First-principles data

Calculations on Fr<sub>2</sub>Pb<sub>3</sub>O<sub>6</sub> (space group C2/m, no. 12) with r2SCAN + SOC yield a spin-splitting energy ΔE (VB) of 0.00 meV, a k-linear spin-splitting coefficient of the valence band of 0.00 eV Å, a conduction band spin-splitting energy of 0.00 meV and a k-linear conduction-band spin-splitting coefficient of 0.00 eV Å. Calculations on BaZnSe<sub>2</sub> (space group Pmc2<sub>1</sub>, no. 26) with r2SCAN + SOC yield a spin-splitting energy ΔE (VB) of 0.00 meV, a k-linear spin-splitting coefficient of the valence band of 0.06 eV Å and a conduction band spin-splitting energy of 0.00 meV. With r2SCAN + SOC, we obtain for CsK3H4 (space group I4/mmm) a spin-splitting energy ΔE (VB) of 0.00 meV, a k-linear spin-splitting coefficient of the valence band of 0.00 eV Å, a conduction band spin-splitting energy of 0.00 meV and a k-linear conduction-band spin-splitting coefficient of 0.00 eV Å. Calculations on KNaCuP (space group P2<sub>1</sub>/m, no. 11) with r2SCAN + SOC yield a spin-splitting energy ΔE (VB) of 0.00 meV, a k-linear spin-splitting coefficient of the valence band of 0.00 eV Å, a conduction band spin-splitting energy of 0.00 meV and a k-linear conduction-band spin-splitting coefficient of 0.00 eV Å. Calculations on Ag<sub>3</sub>PS<sub>3</sub> (space group P2<sub>1</sub>/c, no. 14) with r2SCAN + SOC yield a spin-splitting energy ΔE (VB) of 0.00 meV, a k-linear spin-splitting coefficient of the valence band of 0.00 eV Å, a conduction band spin-splitting energy of 0.00 meV and a k-linear conduction-band spin-splitting coefficient of 0.00 eV Å. With r2SCAN + SOC, we obtain for Tl<sub>4</sub>Ba<sub>3</sub>O<sub>9</sub> (space group R3, no. 146) a spin-splitting energy ΔE (VB) of 0.00 meV, a k-linear spin-splitting coefficient of the valence band of 0.06 eV Å and a conduction band spin-splitting energy of 0.00 meV. With r2SCAN + SOC, we obtain for NaCuSc2Cl8 (space group P-1) a spin-splitting energy ΔE (VB) of 0.00 meV, a k-linear spin-splitting coefficient of the valence band of 0.00 eV Å, a conduction band spin-splitting energy of 0.00 meV and a k-linear conduction-band spin-splitting coefficient of 0.00 eV Å. Calculations on NaBi<sub>3</sub>O<sub>4</sub>Cl<sub>2</sub> (space group Amm2, no. 38) with r2SCAN + SOC yield a spin-splitting energy ΔE (VB) of 13 meV, a conduction band spin-splitting energy of 240 meV and a k-linear conduction-band spin-splitting coefficient of 1.5 eV Å. Calculations on C<sub>7</sub>H<sub>9</sub>FN<sub>2</sub>O<sub>2</sub> (space group P-1, no. 2) with r2SCAN + SOC yield a spin-splitting energy ΔE (VB) of 0.00 meV, a k-linear spin-splitting coefficient of the valence band of 0.00 eV Å, a conduction band spin-splitting energy of 0.00 meV and a k-linear conduction-band spin-splitting coefficient of 0.00 eV Å. Calculations on AgCuSe (space group Cm, no. 8) with r2SCAN + SOC yield a spin-splitting energy ΔE (VB) of 4 meV, a conduction band spin-splitting energy of 8 meV and a k-linear conduction-band spin-splitting coefficient of 0.36 eV Å. Calculations on Na<sub>6</sub>Sr<sub>3</sub>P<sub>4</sub>S<sub>16</sub> (space group R3m, no. 160) with r2SCAN + SOC yield a spin-splitting energy ΔE (VB) of 0.00 meV and a conduction band spin-splitting energy of 0.00 meV. With r2SCAN + SOC, we obtain for GeS<sub>2</sub> (space group I-42d, no. 122) a spin-splitting energy ΔE (VB) of 2 meV, a k-linear spin-splitting coefficient of the valence band of 0.09 eV Å and a conduction band spin-splitting energy of 11 meV. With r2SCAN + SOC, we obtain for LuBiO3 (space group R3c) a spin-splitting energy ΔE (VB) of 30 meV, a conduction band spin-splitting energy of 280 meV and a k-linear conduction-band spin-splitting coefficient of 1.1 eV Å. Calculations on Na3BiCl6 (space group R-3) with r2SCAN + SOC yield a spin-splitting energy ΔE (VB) of 0.00 meV, a k-linear spin-splitting coefficient of the valence band of 0.00 eV Å, a conduction band spin-splitting energy of 0.00 meV and a k-linear conduction-band spin-splitting coefficient of 0.00 eV Å. Calculations on C4H2Ag2O4 (space group P21/c) with r2SCAN + SOC yield a spin-splitting energy ΔE (VB) of 0.00 meV, a k-linear spin-splitting coefficient of the valence band of 0.00 eV Å, a conduction band spin-splitting energy of 0.00 meV and a k-linear conduction-band spin-splitting coefficient of 0.00 eV Å. Calculations on Sr(OH)Br·4H<sub>2</sub>O (space group P-1, no. 2) with r2SCAN + SOC yield a spin-splitting energy ΔE (VB) of 0.00 meV, a k-linear spin-splitting coefficient of the valence band of 0.00 eV Å, a conduction band spin-splitting energy of 0.00 meV and a k-linear conduction-band spin-splitting coefficient of 0.00 eV Å. Calculations on RaCa<sub>4</sub>Te<sub>5</sub> (space group C2/m, no. 12) with r2SCAN + SOC yield a spin-splitting energy ΔE (VB) of 0.00 meV, a k-linear spin-splitting coefficient of the valence band of 0.00 eV Å, a conduction band spin-splitting energy of 0.00 meV and a k-linear conduction-band spin-splitting coefficient of 0.00 eV Å. Calculations on KNbCl<sub>6</sub> (space group C2/c, no. 15) with r2SCAN + SOC yield a spin-splitting energy ΔE (VB) of 0.00 meV, a k-linear spin-splitting coefficient of the valence band of 0.00 eV Å, a conduction band spin-splitting energy of 0.00 meV and a k-linear conduction-band spin-splitting coefficient of 0.00 eV Å. With r2SCAN + SOC, we obtain for C<sub>12</sub>H<sub>14</sub>CdI<sub>2</sub>N<sub>2</sub> (space group C2/c, no. 15) a spin-splitting energy ΔE (VB) of 0.00 meV, a k-linear spin-splitting coefficient of the valence band of 0.00 eV Å, a conduction band spin-splitting energy of 0.00 meV and a k-linear conduction-band spin-splitting coefficient of 0.00 eV Å. Calculations on CsRb<sub>2</sub>ZnH<sub>5</sub> (space group I4/mcm, no. 140) with r2SCAN + SOC yield a spin-splitting energy ΔE (VB) of 0.00 meV, a k-linear spin-splitting coefficient of the valence band of 0.00 eV Å, a conduction band spin-splitting energy of 0.00 meV and a k-linear conduction-band spin-splitting coefficient of 0.00 eV Å. Calculations on Li3AlGeO5 (space group Pna21) with r2SCAN + SOC yield a spin-splitting energy ΔE (VB) of 0.00 meV and a conduction band spin-splitting energy of 0.00 meV. With r2SCAN + SOC, we obtain for K2Li2PbO4 (space group C2/m) a spin-splitting energy ΔE (VB) of 0.00 meV, a k-linear spin-splitting coefficient of the valence band of 0.00 eV Å, a conduction band spin-splitting energy of 0.00 meV and a k-linear conduction-band spin-splitting coefficient of 0.00 eV Å. Calculations on (CS<sub>2</sub>)(S<sub>12</sub>) (space group R-3m, no. 166) with r2SCAN + SOC yield a spin-splitting energy ΔE (VB) of 0.00 meV, a k-linear spin-splitting coefficient of the valence band of 0.00 eV Å, a conduction band spin-splitting energy of 0.00 meV and a k-linear conduction-band spin-splitting coefficient of 0.00 eV Å.